formula  space group  theory  result
CuSn4  No. 68  LDA  cell volume V (Z = 4) 455.9 Å³
Nb2Si3C3Sn2  No. 160  r2SCAN  unit-cell volume (hexagonal axes, Z = 3) 466.7 Å³
GaTe  R3m  HSE06+D3  unit-cell volume (hexagonal axes, 12 atoms) 344.0 Å³
CuS  No. 216  LDA  unit cell volume (8 atoms) 132.8 Å³; volume per atom 16.60 Å³
InPS4  No. 82  HSE06  unit cell volume 305.0 Å³; number of formula units Z 2
Zr2CoAsP  No. 194  PBE  volume of the conventional unit cell 167.8 Å³; number of atoms in the cell 10; volume per atom 16.78 Å³
SrRuRhGe2  No. 119  r2SCAN  unit-cell volume (10 atoms) 191.5 Å³
Al2PSb  No. 156  PBEsol  unit cell volume 98.35 Å³; number of formula units Z 1
MgNiPd6  P4/mmm  r2SCAN  cell volume V (Z = 1) 116.9 Å³
defect chalcopyrite CdIn2Te4  I-4  MACE-MPA-0 (machine-learned potential)  volume of the unit cell 519.9 Å³; number of formula units Z 2; volume per atom 37.14 Å³
Ti2SiPTe2  No. 115  HSE06+D3(BJ)  cell volume V 109.7 Å³; number of formula units Z 1
BiSI  No. 12  r²SCAN+D4  unit cell volume (Z = 4) 383.9 Å³
Nb10CuRh  C2/m  PBEsol  volume of the conventional unit cell 400.5 Å³; number of formula units Z 2
Ag9Ga2Sn  No. 164  PET-MAD-S 1.6 (machine-learned potential)  cell volume 212.9 Å³; number of formula units Z 1
Tl2TeCl2Br4  No. 87  PBEsol  conventional cell volume 556.6 Å³; number of formula units Z 2
PbGeTe2  R3m  r²SCAN+rVV10  unit cell volume (hexagonal axes) 365.4 Å³; number of atoms in the cell 12; volume per atom 30.45 Å³
InGaS2Se  No. 8  r2SCAN  volume of the conventional unit cell 252.3 Å³; number of atoms in the cell 10
BaSr3Au4Sn4  No. 12  vdW-DF2  volume of the conventional unit cell 771.8 Å³; number of formula units Z 2; volume per atom 32.16 Å³
BaB4O7  No. 31  r2SCAN  unit cell volume 212.9 Å³; number of formula units Z 2
SnSiGe2  P3m1  GFN1-xTB (tight binding)  unit cell volume 101.3 Å³; number of formula units Z 1
Cu2HgGeSe3Te  Cm  PBEsol  unit cell volume (Z = 2) 383.9 Å³
NiAl2O3(O2)  No. 15  r²SCAN+U  conventional cell volume (32 atoms) 285.1 Å³; volume per atom 8.910 Å³
SiO2  No. 20  r2SCAN  unit cell volume (24 atoms) 357.1 Å³
RbAg3S2  P-3m1  r2SCAN  cell volume V (Z = 1) 173.8 Å³